Computed values

CrMn3Al2B4 (Pmm2, #25), double counting: fixed, bands: pbesol, kelvin: 600
functional: PBEsol+DMFT at 600 K with a fixed double counting, paramagnetic
DMFT-calculated electronic gap of the paramagnet: 0.0 eV
DMFT mass enhancement: 1.89
DMFT-calculated electronic heat capacity coefficient per f.u.: 40.9 mJ/(mol K²)
largest long-time local moment (z component, paramagnetic DMFT): 0.80 μ_B
largest equal-time local moment along one axis in DMFT: 2.04 μ_B

ZrFe4Si2 (Pnnm, #58)
functional: r2SCAN+DMFT at 600 K with a fixed double counting, paramagnetic
DMFT-calculated electronic gap of the paramagnet: 0.0 eV
largest equal-time local moment along one axis in DMFT: 2.01 μ_B
largest long-time local moment (z component, paramagnetic DMFT): 1.08 μ_B

NbCr2GaC2 (P63/mmc), double counting: fixed, bands: pbesol, kelvin: 600
functional: PBEsol+DMFT at 600 K with a fixed double counting, paramagnetic
DMFT-calculated electronic gap of the paramagnet: 0.0 eV
DMFT mass enhancement: 2.28
DMFT-calculated electronic heat capacity coefficient per f.u.: 37.3 mJ/(mol K²)
largest long-time local moment (z component, paramagnetic DMFT): 1.13 μ_B
largest equal-time local moment along one axis in DMFT: 2.23 μ_B

TiNbFe2 (Fm-3m, #225), double counting: fixed, bands: pbesol, kelvin: 600
functional: PBEsol+DMFT at 600 K with a fixed double counting, paramagnetic
DMFT-calculated electronic gap of the paramagnet: 0.0 eV
DMFT mass enhancement: 1.71
DMFT-calculated electronic heat capacity coefficient per f.u.: 22.4 mJ/(mol K²)
largest long-time local moment (z component, paramagnetic DMFT): 0.52 μ_B
largest equal-time local moment along one axis in DMFT: 1.76 μ_B

Pr12Ni6Tl (Im-3, #204)
functional: PBEsol+DMFT at 600 K with a fixed double counting, paramagnetic
remark: 4f levels left out; 4f moments left out
DMFT-calculated electronic gap of the paramagnet: 0.0 eV
DMFT mass enhancement: 1.00
DMFT-calculated electronic heat capacity coefficient per f.u.: 49.0 mJ/(mol K²)
largest equal-time local moment along one axis in DMFT: 1.00 μ_B
largest long-time local moment (z component, paramagnetic DMFT): 0.00 μ_B

Hf2TiN (Immm, #71), double counting: fixed, bands: r2scan, kelvin: 600
functional: r2SCAN+DMFT at 600 K with a fixed double counting, paramagnetic
DMFT-calculated electronic gap of the paramagnet: 0.0 eV
DMFT mass enhancement: 1.07
DMFT-calculated electronic heat capacity coefficient per f.u.: 4.2 mJ/(mol K²)
largest long-time local moment (z component, paramagnetic DMFT): 0.09 μ_B
largest equal-time local moment along one axis in DMFT: 1.52 μ_B

Ni3Pd4Cu (P4mm), double counting: fixed, bands: pbesol, kelvin: 600
functional: PBEsol+DMFT at 600 K with a fixed double counting, paramagnetic
DMFT-calculated electronic gap of the paramagnet: 0.0 eV
DMFT mass enhancement: 2.06
DMFT-calculated electronic heat capacity coefficient per f.u.: 93.3 mJ/(mol K²)
largest long-time local moment (z component, paramagnetic DMFT): 0.63 μ_B
largest equal-time local moment along one axis in DMFT: 1.07 μ_B

FeRh5Al6 (Immm)
functional: PBEsol+DMFT at 600 K with a fixed double counting, paramagnetic
DMFT-calculated electronic gap of the paramagnet: 0.0 eV
DMFT mass enhancement: 1.22
DMFT-calculated electronic heat capacity coefficient per f.u.: 5.3 mJ/(mol K²)
largest equal-time local moment along one axis in DMFT: 1.61 μ_B
largest long-time local moment (z component, paramagnetic DMFT): 0.17 μ_B

rutile nickel dioxide, double counting: following, bands: r2scan, kelvin: 600
functional: r2SCAN+DMFT at 600 K with no U on the anions, paramagnetic
DMFT-calculated electronic gap of the paramagnet: 0.0 eV
DMFT mass enhancement: 1.09
DMFT-calculated electronic heat capacity coefficient per f.u.: 6.6 mJ/(mol K²)
largest long-time local moment (z component, paramagnetic DMFT): 0.08 μ_B
largest equal-time local moment along one axis in DMFT: 1.20 μ_B

TiVSb (P-3m1, #164), double counting: fixed, bands: pbesol, kelvin: 600
functional: PBEsol+DMFT at 600 K with a fixed double counting, paramagnetic
DMFT-calculated electronic gap of the paramagnet: 0.0 eV
DMFT mass enhancement: 2.62
DMFT-calculated electronic heat capacity coefficient per f.u.: 35.2 mJ/(mol K²)
largest long-time local moment (z component, paramagnetic DMFT): 1.58 μ_B
largest equal-time local moment along one axis in DMFT: 2.46 μ_B

Mn2Ni2GeSi (Pmc21, #26), double counting: fixed, kelvin: 600
functional: r2SCAN+DMFT at 600 K with a fixed double counting, paramagnetic
DMFT-calculated electronic gap of the paramagnet: 0.0 eV
largest long-time local moment (z component, paramagnetic DMFT): 2.90 μ_B
largest equal-time local moment along one axis in DMFT: 3.21 μ_B

V2Ni2In (P4/mbm, #127), double counting: fixed, bands: pbesol, kelvin: 600
functional: PBEsol+DMFT at 600 K with a fixed double counting, paramagnetic
DMFT-calculated electronic gap of the paramagnet: 0.0 eV
DMFT mass enhancement: 1.74
DMFT-calculated electronic heat capacity coefficient per f.u.: 21.1 mJ/(mol K²)
largest long-time local moment (z component, paramagnetic DMFT): 0.72 μ_B
largest equal-time local moment along one axis in DMFT: 2.08 μ_B

CaMgNi4 (F-43m), double counting: fixed, kelvin: 600
functional: r2SCAN+DMFT at 600 K with a fixed double counting, paramagnetic
DMFT-calculated electronic gap of the paramagnet: 0.0 eV
DMFT mass enhancement: 1.47
DMFT-calculated electronic heat capacity coefficient per f.u.: 23.0 mJ/(mol K²)
largest long-time local moment (z component, paramagnetic DMFT): 0.12 μ_B
largest equal-time local moment along one axis in DMFT: 0.94 μ_B

LuFeSi2 (Cmcm, #63), double counting: fixed, bands: r2scan, kelvin: 600
functional: r2SCAN+DMFT at 600 K with a fixed double counting, paramagnetic
DMFT-calculated electronic gap of the paramagnet: 0.0 eV
largest long-time local moment (z component, paramagnetic DMFT): 0.90 μ_B
largest equal-time local moment along one axis in DMFT: 1.89 μ_B

LiMnAl2 (Fm-3m, #225), double counting: fixed, bands: pbesol, kelvin: 600
functional: PBEsol+DMFT at 600 K with a fixed double counting, paramagnetic
DMFT-calculated electronic gap of the paramagnet: 0.0 eV
long-lived local magnetic moment (DMFT): 2.57 μ_B
largest equal-time local moment along one axis in DMFT: 2.93 μ_B

Mn2AlC (P63/mmc, #194), double counting: fixed, bands: r2scan, kelvin: 600
functional: r2SCAN+DMFT at 600 K with a fixed double counting, paramagnetic
DMFT-calculated electronic gap of the paramagnet: 0.0 eV
largest equal-time local moment along one axis in DMFT: 2.10 μ_B